First-principles data

| Compound | Symmetry | Method | Result |
|---|---|---|---|
| Zn6S5O | Pm, #6 | DFT-HSE06 | unit-cell volume (Z = 1) 221.6 Å³; volume per atom 18.47 Å³ |
| Dy2Pd2Pb | P4/mbm, #127 | DFT-PBE | unit-cell volume 227.5 Å³; number of formula units Z 2 |
| Cr2Ga | I4/mmm, #139 | DFT-r2SCAN | unit-cell volume 73.52 Å³; number of formula units Z 2 |
| Cd2ZnS3 | I-4m2, #119 | PW91 | unit-cell volume 289.8 Å³; number of atoms in the cell 12 |